Computed values

CaGeP2S6 (P2_1, monoclinic) by r2SCAN+rVV10 -> pressure coefficient of the mean refractive index 61.25 10⁻³ per GPa, maximum stress-optic constant C 51.62 per TPa, maximum acousto-optical figure of merit n⁶p²/(ρv³) for longitudinal sound waves 230.62 10⁻¹⁵ s³/kg, max. Brillouin FOM (n⁷p²/ρv) 3413 10⁻⁹ m² s/kg
SrCaTi2O6 (Ama2, orthorhombic) by r2SCAN -> pressure coefficient of the mean refractive index 9.50 10⁻³ per GPa, maximum stress-optic constant C 23.33 per TPa, maximum acousto-optical figure of merit n⁶p²/(ρv³) for longitudinal sound waves 59.46 10⁻¹⁵ s³/kg, max. Brillouin FOM (n⁷p²/ρv) 703.4 10⁻⁹ m² s/kg
NaAlTe2 (I-42d) by r2SCAN -> pressure coefficient of the mean refractive index 30.04 10⁻³ per GPa, maximum stress-optic constant C 97.29 per TPa, maximum acousto-optical figure of merit n⁶p²/(ρv³) for longitudinal sound waves 52.12 10⁻¹⁵ s³/kg, max. Brillouin FOM (n⁷p²/ρv) 671.9 10⁻⁹ m² s/kg
RbS3 (C2) by r2SCAN+rVV10 -> pressure coefficient of the mean refractive index 107.02 10⁻³ per GPa, maximum acousto-optical figure of merit n⁶p²/(ρv³) for longitudinal sound waves 699.89 10⁻¹⁵ s³/kg, max. Brillouin FOM (n⁷p²/ρv) 7325.2 10⁻⁹ m² s/kg
CsBr3 (Pnma) by r2SCAN+rVV10 -> pressure coefficient of the mean refractive index 71.47 10⁻³ per GPa, maximum acousto-optical figure of merit n⁶p²/(ρv³) for longitudinal sound waves 258.27 10⁻¹⁵ s³/kg, max. Brillouin FOM (n⁷p²/ρv) 2215.7 10⁻⁹ m² s/kg
alpha-LiAlH4 (P21/c) by r2SCAN+rVV10 -> pressure coefficient of the mean refractive index 38.13 10⁻³ per GPa, maximum stress-optic constant C 21.9 per TPa, maximum acousto-optical figure of merit n⁶p²/(ρv³) for longitudinal sound waves 16.69 10⁻¹⁵ s³/kg, max. Brillouin FOM (n⁷p²/ρv) 690.3 10⁻⁹ m² s/kg
Hg2PCl2 (C2/m, monoclinic) by r2SCAN+rVV10 -> pressure coefficient of the mean refractive index 3.59 10⁻³ per GPa, maximum stress-optic constant C 55.5 per TPa, maximum acousto-optical figure of merit n⁶p²/(ρv³) for longitudinal sound waves 11.35 10⁻¹⁵ s³/kg, max. Brillouin FOM (n⁷p²/ρv) 144.6 10⁻⁹ m² s/kg
dolomite-type SrSn(BO3)2 by r2SCAN+rVV10 -> pressure coefficient of the mean refractive index 1.29 10⁻³ per GPa, maximum stress-optic constant C 5 per TPa, maximum acousto-optical figure of merit n⁶p²/(ρv³) for longitudinal sound waves 0.41 10⁻¹⁵ s³/kg, max. Brillouin FOM (n⁷p²/ρv) 23.4 10⁻⁹ m² s/kg
BaSbO2Cl (Cmcm, orthorhombic) by r2SCAN+rVV10 -> pressure coefficient of the mean refractive index 13.29 10⁻³ per GPa, maximum stress-optic constant C 11.82 per TPa, maximum acousto-optical figure of merit n⁶p²/(ρv³) for longitudinal sound waves 12.2 10⁻¹⁵ s³/kg, max. Brillouin FOM (n⁷p²/ρv) 251 10⁻⁹ m² s/kg